First-principles data

When Cu3Si in P63/mmc is calculated with r²SCAN, the unit cell volume (Z = 2) is 99.68 Å³.

When the bismuth vanadium oxide BiVO4 in Ama2 is calculated with GGA-PBE, the unit cell volume is 388.8 Å³ and the number of formula units Z is 4.

We ran r²SCAN+rVV10 on NpHAt2 in R3m and found that its unit cell volume (hexagonal axes, 12 atoms) is 358.3 Å³ and its volume per atom is 29.86 Å³.

When elpasolite VNaK2F6 is calculated with r²SCAN+U, the unit cell volume (Z = 4) is 570.8 Å³.

When CsGeI3 in P21/m is calculated with PET-OMat-S (machine-learned potential), the unit cell volume (Z = 2) is 491.0 Å³ and the volume per atom is 49.10 Å³.

When Cd4S2SeTe in Pm is calculated with Stillinger-Weber (force field), the unit cell volume is 221.2 Å³ and the number of formula units Z is 1.

When L12 CoNi3 in Pm-3m is calculated with HSE, the unit cell volume is 44.27 Å³ and the number of atoms in the cell is 4.

When AuInGa2 intermetallic in P21/m is calculated with r²SCAN, the unit cell volume (Z = 2) is 159.2 Å³.

When Ta3W3Li4 intermetallic in Amm2 is calculated with HSE, the unit cell volume is 335.6 Å³, the number of formula units Z is 2 and the volume per atom is 16.78 Å³.

We ran GFN1-xTB (tight binding) on ordered InAs0.75P0.25 in P-43m and found that its unit cell volume is 221.4 Å³ and its number of atoms in the cell is 8.

We ran MS2 on Nb3Ru intermetallic in Pm-3n and found that its unit cell volume is 135.9 Å³ and its number of formula units Z is 2.

When the tin gold fluoride SnAu2F8 in P-1 is calculated with r²SCAN+D3(BJ), the unit cell volume is 158.3 Å³ and the number of atoms in the cell is 11.

When Ho12Mn2Pb3 intermetallic in I4/mmm is calculated with GGA-PBE, the unit cell volume (Z = 2) is 938.1 Å³.

When the hafnium niobium carbide Hf5NbC3 in P31m is calculated with HSE, the unit cell volume is 144.8 Å³ and the number of atoms in the cell is 9.

We ran SevenNet-l3i5 (machine-learned potential) on BaLaAu4 intermetallic in I-4m2 and found that its unit cell volume (12 atoms) is 334.2 Å³ and its volume per atom is 27.85 Å³.

We ran MACE-MPA-0 (machine-learned potential) on GeSi8C in R3m and found that its unit cell volume (hexagonal axes, 30 atoms) is 564.3 Å³ and its volume per atom is 18.81 Å³.

We ran PET-MAD-S 1.6 (machine-learned potential) on BaLu2ZnSe5 in I4/mcm and found that its unit cell volume (36 atoms) is 876.4 Å³.

When Y5Sc intermetallic in P-62m is calculated with r²SCAN, the unit cell volume (6 atoms) is 193.1 Å³.

We ran HSE on orthorhombic perovskite SnCdO3 and found that its unit cell volume is 241.4 Å³ and its number of formula units Z is 4.

When the platinum germanide Pt4Ge in I4/mmm is calculated with r²SCAN, the unit cell volume (Z = 4) is 322.0 Å³.

We ran r²SCAN on Li4Pd3Ga intermetallic in Im-3m and found that its unit cell volume is 208.8 Å³, its number of atoms in the cell is 16 and its volume per atom is 13.05 Å³.

We ran r²SCAN+D3(BJ) on the titanium tantalum vanadium carbide TiTa2VC3 in R3m and found that its unit cell volume (hexagonal axes, 21 atoms) is 239.4 Å³ and its volume per atom is 11.40 Å³.

When Sn3Se2Te in P-3m1 is calculated with rev-vdW-DF2, the unit cell volume (Z = 1) is 173.5 Å³.

We ran TM on Ir3RhIn4 in Im-3m and found that its unit cell volume is 264.6 Å³ and its number of formula units Z is 2.

We ran r²SCAN on CaRh6Si3As in P-6m2 and found that its unit cell volume (Z = 1) is 161.7 Å³.

When the tantalum niobium nitride TaNbN3 in Pnma is calculated with r²SCAN, the unit cell volume is 199.6 Å³ and the number of atoms in the cell is 20.

When the potassium barium niobium oxide KBaNbO4 in I4mm is calculated with r²SCAN, the unit cell volume (Z = 2) is 218.7 Å³.

We ran GGA-PBEsol on the tungsten molybdenum chromium nitride W2MoCrN4 in P-62m and found that its unit cell volume is 226.2 Å³ and its number of formula units Z is 3.

When Sr4Fe4O11 in P4/mmm is calculated with r²SCAN, the unit cell volume (Z = 1) is 226.5 Å³.

When the lanthanum rhodium phosphide La3Rh4P4 in Immm is calculated with r²SCAN, the unit cell volume is 409.6 Å³, the number of formula units Z is 2 and the volume per atom is 18.62 Å³.

We ran GGA-PBEsol on rock-salt BiLa and found that its unit cell volume (8 atoms) is 281.4 Å³.

We ran r²SCAN on the zinc tantalum oxide Zn3Ta2O8 in C2/c and found that its unit cell volume is 583.4 Å³, its number of atoms in the cell is 52 and its volume per atom is 11.22 Å³.